Simulation summary

Compound & Symmetry & Functional & Remark & Result \\
\hline
GeC & R-3m, #166 & PET-OMat-S (machine-learned potential) & - & unit cell volume (hexagonal axes) 150.8 Å³; number of formula units Z 6 \\
BaCa3O4 & Cmmm & TPSS & - & unit-cell volume 253.9 Å³; number of formula units Z 2 \\
B2 RuGa & - & revTPSS & - & volume of the conventional unit cell 26.74 Å³; number of formula units Z 1 \\
cubic BaZrO$_3$ & - & GGA-PBEsol & - & unit cell volume (Z = 1) 73.53 Å³; volume per atom 14.71 Å³ \\
Sc$_3$Al$_2$AgSe$_8$ & R3m, #160 & GGA-PBEsol & - & conventional cell volume (hexagonal axes) 977.4 Å³; number of formula units Z 3; volume per atom 23.27 Å³ \\
Au$_2$Ag$_7$ & P-31m, #162 & MS-B86bl & - & volume of the conventional unit cell (9 atoms) 154.0 Å³ \\
rock-salt TiN & Fm-3m, #225 & GGA-PBEsol & - & cell volume (8 atoms) 74.63 Å³ \\
LaCuO$_3$ & Ama2, #40 & LDA & - & cell volume 265.4 Å³; number of formula units Z 4; volume per atom 13.27 Å³ \\
orthorhombic tridymite (SiO$_2$) & C222$_1$, #20 & GGA-PBEsol & - & cell volume V (24 atoms) 369.2 Å³ \\
Cr$_2$FeGaN & P4/mmm, #123 & rMS-RPBEl & doubtful & volume of the unit cell 56.07 Å³; number of atoms in the cell 5 \\
Sc2TiIn3 & P4/mmm & r²SCAN & - & volume of the conventional unit cell (6 atoms) 127.4 Å³ \\
NaAlS$_2$ & P-3m1, #164 & r²SCAN & - & unit cell volume (Z = 1) 72.06 Å³ \\
NbOCl$_3$ & P-42$_1$m, #113 & r²SCAN & - & conventional cell volume 493.4 Å³; number of formula units Z 4; volume per atom 24.67 Å³ \\
CaZrTeO$_6$ & P312, #149 & PET-OMat-S (machine-learned potential) & - & unit cell volume 127.6 Å³; number of formula units Z 1 \\
KInS$_2$ & R-3m, #166 & HSE & - & volume of the conventional unit cell (hexagonal axes) 287.6 Å³; number of formula units Z 3; volume per atom 23.97 Å³ \\
Hg2STe & I-42d & LDA & - & cell volume 444.6 Å³; number of formula units Z 4 \\
YBi$_2$O$_4$F & R-3m, #166 & HSE06+D3 & - & conventional cell volume (hexagonal axes) 348.7 Å³; number of atoms in the cell 24 \\
Cr$_3$CAs & Cmcm, #63 & SevenNet-0 (machine-learned potential) & not the ground state; doubtful: it relaxed to a cell whose proportions differ from the given one's by over 8% & unit cell volume (Z = 4) 227.1 Å³; volume per atom 11.36 Å³ \\
W5Si3-type Cr$_5$Si$_3$ & - & r²SCAN & - & volume of the unit cell 390.1 Å³; number of formula units Z 4; volume per atom 12.19 Å³ \\
MnSn & C2/m, #12 & GGA-PBEsol & - & cell volume V 278.6 Å³; number of atoms in the cell 16 \\
SrHfSb$_2$ & R-3m, #166 & r²SCAN & - & conventional cell volume (hexagonal axes) 361.0 Å³; number of formula units Z 3; volume per atom 30.08 Å³ \\
Ir$_2$PtCuAl$_8$ & C222, #21 & SevenNet-0 (machine-learned potential) & - & volume of the unit cell 380.0 Å³; number of atoms in the cell 24 \\
InGaAl2Sb3As & Cm, no. 8 & r²SCAN & - & volume of the unit cell 463.5 Å³; number of formula units Z 2 \\
wurtzite HgSe & P63mc & r²SCAN+D3(BJ) & - & unit cell volume (Z = 2) 117.2 Å³ \\
Sc3InN4 & P4/mmm & PET-OMat-S (machine-learned potential) & - & conventional cell volume 95.42 Å³; number of atoms in the cell 8 \\
FeCo3Ge & R-3m & r²SCAN & - & unit-cell volume (hexagonal axes, 30 atoms) 341.4 Å³ \\
Ti2Co3CuGa2 & P42/mcm & GGA-PBEsol & - & unit cell volume (Z = 2) 195.5 Å³ \\
Yb4SO3 & Pm-3m & revTPSS & - & volume of the conventional unit cell 124.8 Å³; number of formula units Z 1 \\
Hf$_3$NbO$_8$ & Pm-3m, #221 & MACE-MPA-0 (machine-learned potential) & - & volume of the unit cell 129.9 Å³; number of formula units Z 1 \\
CsCl-type AuLi & Pm-3m, #221 & GGA-PBEsol & doubtful & conventional cell volume (2 atoms) 29.38 Å³ \\
Ba$_4$Lu$_3$HO$_7$Br$_2$ & I4mm, #107 & HSEsol & - & conventional cell volume 632.1 Å³; number of atoms in the cell 34 \\
SnBiTe3 & P-31m & r²SCAN+rVV10 & - & volume of the unit cell (10 atoms) 362.8 Å³ \\